DFT results

Task: estimate the PBEsol result for ordered Hf0.75Zr0.25Se2 (space group Pmmm, orthorhombic) (remark: doubtful: it relaxed to a cell whose proportions differ from the given one's by over 8%).
Answer: volume of the conventional unit cell (12 atoms) 268.4 Å³

Task: estimate the r²SCAN result for wurtz-stannite copper cadmium tin sulfide.
Answer: cell volume (16 atoms) 339.2 Å³ and volume per atom 21.20 Å³

Task: estimate the r2SCAN+rVV10 result for Cu2RuTe3 (space group Pm, monoclinic).
Answer: unit-cell volume (Z = 12) 1502 Å³

Q: What does r2SCAN+rVV10 give for V2SI2 (space group P-3m1, trigonal)?
A: The cell volume V is 121.9 Å³, the number of atoms in the cell is 5 and the volume per atom is 24.38 Å³.